hexagonal Pd2Si3 (space group P6_3/mmc) / r2SCAN / worst-axis ρ0λ 14.6 ×10⁻¹⁶ Ω m²
Fe4Ni5 (space group I4/mmm), double counting: fixed, bands: pbesol, kelvin: 600 / PBEsol+DMFT at 600 K with a fixed double counting / spectral weight on magnetic ions normalised to the total at the poorer edge of the DMFT energy gap, assigned 0 if there is no gap or a broad band sets it 0.00 %
tetragonal SrCo2As2 (space group I4/mmm) / PBEsol / heat of formation -0.65 eV atom⁻¹
monoclinic RbSbO2 (space group C2/c) / r2SCAN / average partial charge on rubidium by Bader partitioning 0.85 e / average partial charge on antimony by Bader partitioning 1.81 e / average partial charge on oxygen by Bader partitioning -1.33 e
rhombohedral ordered CuGa0.4Al0.6O2 (space group R-3m) / r2SCAN (remark: without LO-TO splitting) / highest optical phonon frequency at Γ 855 cm^-1
monoclinic BiS2(001) slab (space group P2_1), Bi-terminated, with S beneath / r2SCAN+rVV10 / surface energy 0.59 J m-2
rhombohedral Zn3Ge2Te5 (space group R3m) / HSE06 / calculated minimum direct band gap 1.28 eV / calculated E_gap with SO coupling 1.05 eV
rhombohedral ordered Ta0.5Nb0.5VSe3 (space group R3) / PBEsol / magnetization M 0.25 μ_B/atom
tetragonal Sr2Au3Zn4Sn (space group P-4m2) / r2SCAN / per-atom electron population of the occupied Sn(5p) states 3.7 / centre of gravity of the occupied Sn 5p states with respect to the Fermi energy -2.94 eV
triclinic SrY2Si3O10 (space group P-1), native O interstitial / r2SCAN with HSE06 band edges (remark: further charges may be stable) / (0/+1) thermodynamic transition level above the valence band edge 1.27 eV / donor ionization energy (0/+1) 5.55 eV / acceptor ionization energy (−1/0) 2.79 eV / (−1/0) thermodynamic transition level below the conduction band edge 4.03 eV / (−2/−1) thermodynamic transition level above the valence band edge 2.84 eV / (−2/−1) thermodynamic transition level below the conduction band edge 3.98 eV
cubic Al4GeS4 (space group Pa-3) / r2SCAN / magnetization M 0.00 μ_B/atom
Ho2Be2GeO7 melilite / r2SCAN (remark: 4f levels left out) / energy above the hull (EAH) 0.0 meV/atom / ρ 6.86 g cm⁻³